formula, space group, case, theory, remark, result
FeSr2O3Cl, P4/nmm, -, rev-vdW-DF2, -, formation energy per atom -2.47 eV/atom
La2CF, R-3m, -, r²SCAN, -, "principal plasma energy ratio ħω_p,mid/ħω_p,max 1; fraction of incident solar radiation absorbed by a flat surface 59 %; visible light transmission (VLT) at 10 nm film thickness 62 %; −ε′/ε″ (633 nm) 0.00; reflectance at 633 nm 21 %; polarization-dependent reflectance difference (633 nm) 3 points"
Sr2Sc2B4O11, P-1, -, HSE06, -, calculated band gap 6.47 eV
Tl2NiCrF6, I4/mmm, -, HSE06, -, maximum absolute site-projected moment within Cr spheres 3.15 μ_B; maximum absolute site-projected moment within Ni spheres 1.75 μ_B
glassy Hf0.68Al0.17Si0.15O0.766N0.766, -, -, r²SCAN+rVV10, a learned potential made the glass, electronic dielectric constant 5.18; static relative permittivity 19.0
Pt6LaCa8, R-3, -, r²SCAN, -, principal EFG component V_zz at the La site 5.33 ×10²¹ V/m²; asymmetry parameter η of the La EFG tensor 0.00; magnitude of the La quadrupole coupling constant 26.5 MHz; maximum lanthanum nuclear quadrupole resonance (NQR) frequency 5.69 MHz
BiAgCa2S4, Fmm2, lithium substitutional on calcium, HSE06, further charges may be stable, (0/-) defect level above the top of the valence band 0.00 eV; (0/-) defect level below the bottom of the conduction band 1.31 eV
AlBaSiH, P3m1, at 600 kelvin, r²SCAN, -, "a-axis κ_ph within one 100 nm crystallite 4.0 W m-1 K-1; single-grain lattice thermal conductivity κ_l (b axis, 100 nm grain) 4.0 W m-1 K-1; grain-interior phonon thermal conductivity parallel to c at 100 nm grain size 2.1 W m-1 K-1"
Ir3CoY2Si4, P-4m2, -, r²SCAN, -, V/N 16.2 Å3/atom
AlGaPd, F-43m, -, r²SCAN, -, second-order elastic constant C11 147 GPa; second-order elastic constant C12 105 GPa; second-order elastic constant C44 34.0 GPa
TlHPO3, P21/c, -, r²SCAN, -, frequency of the strongest IR mode 2642 cm^-1; integrated IR intensity (strongest peak) 2965 km/mol; total integrated IR intensity 7662 km/mol; highest polar LO phonon frequency 2760 cm^-1
Al2HgMg4Se8, P2, -, r²SCAN, -, volumetric mass density 4.15 g/cc; formation energy with respect to competing phases 29 meV/atom; cohesive energy 3.46 eV/atom
BiAs, R3m, -, r²SCAN+rVV10, -, shear modulus of elasticity 26 GPa; modulus of elasticity 66 GPa
ZrBeGe, P63/mmc, -, r²SCAN, -, ρλ product along the least favorable axis 49.1 ×10⁻¹⁶ Ω m²
AmRb2O4, I4/mmm, -, r²SCAN, -, shortest Am–O distance 1.88 Å; shortest Rb–O distance 2.95 Å
Nb3Sb2Te5, I-43m, -, HSE06 + spin-orbit coupling, -, electrical conductivity per relaxation time σ/τ of the undoped material at 600 K 0.00011 ×10¹⁸ per Ω m s; electrical conductivity per relaxation time σ/τ of the undoped material at 900 K 0.0081 ×10¹⁸ per Ω m s
InZr2B2, Cmmm, -, r²SCAN, -, "ħω_p (intraband, unscreened) 4.24 eV; lowest of the three principal unscreened plasma energies 3.79 eV; position of the lowest plasmon resonance 17.26 eV; solar absorptance of an opaque sample 47 %; visible light transmittance of a 10 nm film 19 %; width of the energy range where the principal components of Re ε differ in sign 0.00 eV"
Zr2ON2, P1, -, r²SCAN, -, convex hull distance ΔE_hull 0.0 meV/atom; cohesive energy 7.16 eV/atom; volumetric mass density 5.76 g/cc
Y2NiPd, Pmn21, -, r²SCAN, -, Im ε_inter at ħω = 0.5 eV 45; Im ε_inter at ħω = 0.75 eV 51; Im ε_inter at ħω = 1 eV 32; Im ε_inter at ħω = 1.25 eV 27; Im ε_inter at ħω = 1.5 eV 23; Im ε_inter at ħω = 2 eV 18
RuAgRbF6, P312, -, r²SCAN shifted to the HSE06 gap, -, long-wavelength index of refraction 1.55; high-frequency dielectric constant 2.40; index of refraction at 589 nm 1.60; long-wavelength Δn 0.072; refractive-index anisotropy at 589 nm 0.122; photon energy at which the direct absorption coefficient reaches 1 μm⁻¹ 2.40 eV
LaTixY1−xO3 (x = 0.75), Pnma, random solid solution, r²SCAN+U, -, ΔH_mix 23.2 meV/atom; interaction parameter Ω 0.617 eV per shared site; spin magnetisation per atom 0.00 μ_B/atom; volumetric mass density 6.12 g/cc; V/V_Vegard − 1 0.4 %
YSiTe3, P-31m, electrons, HSE06 + spin-orbit coupling, -, S at carrier concentration 1e+18 cm⁻³ and T = 300 K -489 μV/K; S at carrier concentration 1e+19 cm⁻³ and T = 300 K -295 μV/K; S at carrier concentration 1e+20 cm⁻³ and T = 300 K -129 μV/K; S at carrier concentration 1e+21 cm⁻³ and T = 300 K -30 μV/K
GdB2–α-Ga2O3(11-20) interface, -, -, r²SCAN with HSE06 band edges, this method failed its lab check; 4f levels left out, n-type Schottky barrier -0.02 eV; p-type Schottky barrier 4.64 eV
FeScBa2O6, Fm-3m, -, LDA (VWN)+U, not the ground state, calculated band gap 0.60 eV